DFT results

formula  symmetry  functional  result  experiment
monoclinic trinickel bis(arsenate)  -  r2SCAN+U  energy above the ground-state hull 0.0 meV/atom; crystallographic density D$_x$ 5.35 g/cm³  density 5.388 g/cm³ (xanthiosite, calculated from X-ray cell)
C15H19NO4S  P21  r2SCAN+rVV10  energy above the ground-state hull 153 meV/atom; cohesive energy of the solid 4.76 eV atom⁻¹; crystallographic density D$_x$ 1.43 g/cm³  -